Simulation summary

MACE-MPA-0 (machine-learned potential) gives FeW3Co2Ni2 [No. 35] a volume of the conventional unit cell of 202.4 Å³ and a number of atoms in the cell of 16. BEEF-vdW gives SnSeTe [No. 12] (remark: doubtful: it relaxed to a cell whose proportions differ from the given one's by over 8%) a volume of the conventional unit cell (Z = 4) of 389.7 Å³. PBEsol predicts that Pt3Ni4Sn [No. 12] has a volume of the conventional unit cell (16 atoms) of 211.7 Å³. r2SCAN+rVV10 predicts that MnNiSi [No. 129] has a volume of the conventional unit cell (Z = 2) of 72.12 Å³ and a volume per atom of 12.02 Å³. LDA predicts that SnSiGe2 [No. 6] has a volume of the conventional unit cell of 189.6 Å³, a number of formula units Z of 2 and a volume per atom of 23.71 Å³. r²SCAN predicts that CoIrNi4Cu2 [No. 139] has a volume of the conventional unit cell (16 atoms) of 181.0 Å³ and a volume per atom of 11.31 Å³. MACE-MPA-0 (machine-learned potential) gives Sr2Sc2O5 [No. 12] a volume of the conventional unit cell of 274.2 Å³ and a number of formula units Z of 2. r2SCAN+rVV10 predicts that anorpiment (diarsenic trisulfide) has a volume of the conventional unit cell (Z = 4) of 493.8 Å³. PBE predicts that zincblende gallium(III) phosphide has a volume of the conventional unit cell of 166.6 Å³ and a number of formula units Z of 4. r²SCAN predicts that Tl2Zr(PO4)2 [No. 147] has a volume of the conventional unit cell of 220.9 Å³ and a number of formula units Z of 1. PBEsol gives hcp niobium metal [No. 194] a volume of the conventional unit cell (2 atoms) of 35.92 Å³. r2SCAN+rVV10 gives CdI2-type platinum diselenide (remark: doubtful: it relaxed to a cell whose proportions differ from the given one's by over 8%) a volume of the conventional unit cell of 63.96 Å³ and a number of formula units Z of 1.